[DFT (r2SCAN)] V2Al3 (P4/m): real permittivity ε′ at 633 nm = -0.01, ε2 at 633 nm = 17